rock-salt cadmium selenide / DFT-r2SCAN / interband absorption edge 1.84 eV / solar absorptivity of the opaque material 68 % / fraction of daylight transmitted by a 10-nm-thick film 55 % / interband ε_2 averaged over 800–2500 nm 0.02
CuBiBa2O6 in I4/mmm, No. 139 / DFT-r2SCAN / interband absorption edge 0.39 eV / solar absorptivity of the opaque material 62 % / fraction of daylight transmitted by a 10-nm-thick film 61 % / bandwidth of hyperbolic dispersion 0.00 eV / interband ε_2 averaged over 800–2500 nm 14
potassium auride (KAu) in Pm-3m, No. 221 / DFT-r2SCAN / interband absorption edge 1.95 eV / solar absorptivity of the opaque material 71 % / fraction of daylight transmitted by a 10-nm-thick film 52 % / interband ε_2 averaged over 800–2500 nm 0.00
Cu2GeF6 in P4_2/mnm, No. 136 / DFT-r2SCAN / interband absorption edge 6.63 eV / solar absorptivity of the opaque material 92 % / fraction of daylight transmitted by a 10-nm-thick film 89 % / bandwidth of hyperbolic dispersion 0.00 eV / interband ε_2 averaged over 800–2500 nm 0.91